Computed values

[GGA-PBEsol] Sc2PbTiO6 (R3), +1.2% biaxial strain in the (0001) plane: calculated electronic band gap = 2.44 eV
[r2SCAN+U and HSE06] Ba2W3O10 (C2/m, monoclinic): static relative permittivity = 36.6